At the DFT (r2SCAN) level, Cu-Ta-Zr-B amorphous alloy (16 at.% Ta, 16 at.% Zr and 15 at.% B, balance Cu) (remark: a learned potential made the glass) shows a density of 9.545 g/cm3 and an energy of formation from the elements of -0.028 eV/atom.
According to r²SCAN+rVV10, a-Sn-Al-Ga-O (cation ratio Sn:Al:Ga = 39:31:30) (remark: a learned potential made the glass) has a density of 5.352 g/cm3, a Young's modulus of 136.383 GPa, a mean number of nearest neighbours around a cation of 5.152, a mean bond length of 1.952 Å and an energy of formation from the elements of -2.232 eV/atom.
At the hybrid DFT (HSE06) level, Cs₂LaYO₄ in P2/m shows a density of 5.864 g/cm3, a mean nearest-neighbour (NN) spacing of 2.538 Å, an a-axis lattice constant of 6.312 Å, a lattice parameter b of 3.643 Å, a lattice constant c of 7.184 Å and a lattice angle β of the conventional cell of 107.1 degrees.
According to DFT (r2SCAN), Y₄ScMg₃ in P4/mmm has a density of 3.49 g/cm3, a ΔE vs. competing phases of 31 meV/atom and a DOS at the Fermi level of 1.38 per eV per atom.
According to r²SCAN+U, Sr₂CrO₅ in C2/m has a density of 3.95 g/cm3 and a ΔE vs. competing phases of 61 meV/atom.
According to DFT (PBEsol), LaYCo₂Bi₄ in P4/nmm (2:2 superlattice) has a density of 10.20 g/cm3, a mean nearest-neighbour (NN) spacing of 2.891 Å, an a-axis lattice constant of 4.494 Å, a lattice constant c of 19.05 Å, an average distance d_avg from La to the 13 nearest atoms of 3.351 Å and an average distance d_avg from Y to the 13 nearest atoms of 3.244 Å.
At the DFT (PBEsol) level, Ir2ZnSn2 in Pmmn shows a density of 12.68 g/cm3 and a DOS at the Fermi level of 0.449 per eV per atom.
According to DFT (PBEsol), Sr3Ca3Sn2O in P3m1 (1 + 1 superlattice) has a density of 4.148 g/cm3, a mean nearest-neighbour (NN) spacing of 2.691 Å, an a-axis lattice constant of 7.092 Å, a lattice constant c of 5.850 Å, an average nearest-neighbor distance for calcium atoms of 2.377 Å and an average nearest-neighbor distance for strontium atoms of 2.552 Å.
According to DFT (r2SCAN), ZnAlSbTe in R3m has a density of 4.88 g/cm3, a ΔE vs. competing phases of 9 meV/atom and an E_coh per atom of 2.88 eV/atom.
At the DFT (r2SCAN) level, TaIr₂ in Cmmm shows a density of 20.57 g/cm3, a ΔE vs. competing phases of -4 meV/atom, an E_coh per atom of 8.12 eV/atom and a DOS at the Fermi level of 0.42 per eV per atom.
At the DFT (r2SCAN) level, Co-Ge-Zr-B amorphous alloy (13 at.% Ge, 9 at.% Zr and 5 at.% B, balance Co) (remark: a learned potential made the glass) shows a density of 8.39 g/cm3.
According to DFT (r2SCAN), ZrMoC2 in P63/mmc has a density of 7.68 g/cm3, an E_coh per atom of 7.23 eV/atom and a DOS at the Fermi level of 0.03 per eV per atom.
At the DFT (r2SCAN) level, MgMnSn in P4/nmm shows a density of 5.23 g/cm3, a ΔE vs. competing phases of -6 meV/atom, an E_coh per atom of 2.90 eV/atom and a DOS at the Fermi level of 0.35 per eV per atom.
According to r²SCAN+U, Mn2F5 in C2/m has a density of 3.28 g/cm3. As measured, Mn2F5 (phase not stated) has a density of 3.86 g/cm³ (powder, directly measured, not X-ray).
According to DFT (r2SCAN), K₄V₂O₇ in P2₁2₁2₁ has a density of 2.54 g/cm3, a ΔE vs. competing phases of -12 meV/atom and an E_coh per atom of 4.98 eV/atom.
At the DFT (PBEsol) level, MgCo6As4 in P-6m2 shows a density of 8.190 g/cm3, a mean nearest-neighbour (NN) spacing of 2.350 Å, an a-axis lattice constant of 6.767 Å, a lattice constant c of 3.464 Å and an average distance from the Co site to its first coordination shell of 2.485 Å.